At the HSE06 level, La4N2Se3 [Pnma] shows a calculated energy band gap of 2.3 eV. According to r2SCAN, a neutral platinum monovacancy (V_Pt) in Pt2Si3 [P63/mmc] (Pt-rich conditions) has an E_f (unrelaxed) of 3.60 eV.